Computed values

[HSE] monoclinic YCuSnS3 in #11: calculated band gap Eg = 2.09 eV
[HSE] orthorhombic trilithium heptaphosphide (Li3P7) in #19, H_i defect: (+1/-1) level relative to the valence band maximum = 1.37 eV, (+1/-1) level's depth below the conduction band minimum = 1.17 eV
[HSE] Ca2GaN in P21/m: calculated band gap Eg = 0.00 eV
[r2SCAN+D3(BJ)] orthorhombic MgZnGeO4 in #74 (remark: doubtful: it includes the strain energy of another functional's geometry): heat of formation = -2.19 eV/atom
[r²SCAN] orthorhombic Na3Y(CO3)3 in #40: mean Bader effective charge QB of Na = 0.90 e, mean Bader effective charge QB of Y = 2.32 e, mean Bader effective charge QB of C = 2.36 e, mean Bader effective charge QB of O = -1.34 e
[r²SCAN] tetragonal EuIn in #123: interband ε2 at 3 eV = 7.1, interband ε2 at 5 eV = 4.3
[r2SCAN+rVV10] tantalum phosphide (101)/PrMg2(110) interface: work of interfacial separation = 3.04 J m⁻², d_min (film–substrate) = 2.47 angstrom, work function difference (TaP minus PrMg2) = 2.29 eV
[r²SCAN] tetragonal LaRhSi3 in #107, (100) facet: work function = 3.85 eV
[WC] trigonal Zr2O in #164, at the lattice parameters of Ti2O: DOS within ~0.2 eV of EF = 0.557 states/eV per atom, mean Fermi speed = 3.867 10⁵ m/s
[r2SCAN+U] monoclinic NaPb2NpBr8 in #10: V/N = 36.0 Å3/atom
[r2SCAN+U] rhombohedral Co5RhO8 in #166, 300 K: a-axis lattice thermal conductivity = 56 W m⁻¹ K⁻¹, b-direction phonon thermal conductivity kph = 56 W m⁻¹ K⁻¹, κL along c = 68 W m⁻¹ K⁻¹
[r2SCAN+rVV10] P2/c InNbO4(010) on Ibam Ba2ZnSb2(010): work of interfacial separation = 1.36 J m⁻², d_min (film–substrate) = 2.63 angstrom, interface dipole = 1.74 eV